## Zn2NiCo (P4/mmm, No. 123)
DFT (PBEsol) results
volume: 11.5 Å³ per atom

## InCoHf2 (Fm-3m, No. 225), double counting: fixed, bands: pbesol, kelvin: 600
PBEsol+DMFT at 600 K with a fixed double counting, paramagnetic results
paramagnet's gap by DMFT: 0.0 eV
mass enhancement by DMFT: 2.44
electronic heat capacity coefficient γ by DMFT, per formula unit: 29.0 mJ/(mol K²)
paramagnet's largest lasting local moment along one axis by DMFT: 1.63 μB
largest instantaneous local moment along one axis by DMFT: 1.89 μB

## RuCo2Ta (P4/mmm, No. 123)
r2SCAN meta-GGA results
colour CIELAB (L*): 81
colour CIELAB (a*): 0.00
colour CIELAB (b*): 0.00
colour CIELAB (C*): 0.00

## Bi12CoO20 (I23)
r2SCAN+U and HSE06 results
highest polar longitudinal frequency: 639 cm-1

## RuTaP (Pnma, No. 62)
r2SCAN meta-GGA results
nearest neighbours (Ru–P): 2.36 Å
nearest neighbours (Ta–P): 2.62 Å

## cubic double perovskite TaScBa2O6, Sc-on-Ta antisite
HSE06 hybrid DFT results
remark: further charges may be stable
transition level above valence band (0/-2): 0.73 eV
transition level below conduction band (0/-2): 3.92 eV

## GaFeCaO4 (Cmcm, No. 63)
r2SCAN+U results
nearest neighbours (Ga–O): 1.83 Å
nearest neighbours (Fe–O): 1.88 Å
nearest neighbours (Ca–O): 2.34 Å

## Cu2Fe3Ni3 (Cmmm, No. 65)
PET-OMat-S (machine-learned potential) results
remark: doubtful: the cell and its end members may not have kept one structure
energy of mixing from Ni3Cu5 and Ni3Fe5 in the Cmmm structure: 25.97 meV/atom

## Fe3F8·2H2O (P-1, No. 2)
r2SCAN+U results
bulk modulus: 49 GPa

## TaBaF7 (Pa-3, No. 205), Y substitutional on Ba, crystallographic site 4b, atomic coordinates (0.5, 0.5, 0.5)
HSE06 hybrid DFT results
remark: further charges may be stable
transition level above valence band (+1/0): 7.31 eV
transition level below conduction band (+1/0): 0.75 eV

## Y3AlO6 (R-3)
r2SCAN meta-GGA results
electron density of states mass: 4.3 m_e
effective density of conduction states at 300 K: 2.2e+20 per cm³
distance to the next conduction band: 0.09 eV
hole mass: 2.3 m_e
hole density of states mass: 6.0 m_e
effective density of valence states at 300 K: 3.7e+20 per cm³

## Rh3Cr (Pm-3m, No. 221), neutral Cr monovacancy, under chromium-rich conditions
r2SCAN meta-GGA results
formation energy: 2.35 eV